Calculated properties

monoclinic LaCI [C2/m, No. 12] by r²SCAN => minimum plasma energy over polarizations 0.22 eV, plasma frequency anisotropy ωp,mid/ωp,max along the principal axes 0.62, solar absorptance of a flat surface 65 %, daylight transmittance at a film thickness of 10 nm 83 %, plasmonic figure of merit −ε′/ε″ at 633 nm 0.00, reflectance (633 nm) 27 %
trigonal Mg₁₅Ti₂O₁₄NF₄ [P3̄m1, No. 164] by r²SCAN => minimum plasma energy over polarizations 0.00 eV, plasma frequency anisotropy ωp,mid/ωp,max along the principal axes 1, solar absorptance of a flat surface 79 %, plasmonic figure of merit −ε′/ε″ at 555 nm 0.00, reflectance (555 nm) 8 %